Calculated properties

TlSc(SO4)2 in P-3m1 by r2SCAN => Tl 6s PDOS per atom integrated over occupied states 2.0, normalized first moment of the occupied Tl 6s projected density of states about the VBM -1.70 eV, Tl 6p PDOS per atom integrated over occupied states 0.4, normalized first moment of the occupied Tl 6p projected density of states about the VBM -3.25 eV, Sc 3d PDOS per atom integrated over occupied states 1.2, normalized first moment of the occupied Sc 3d projected density of states about the VBM -4.13 eV
orthorhombic Tl6LaCa5 in Cmmm by r2SCAN => Tl 6p PDOS per atom integrated over occupied states 2.5, occupied Tl 6p band center relative to the Fermi level -1.51 eV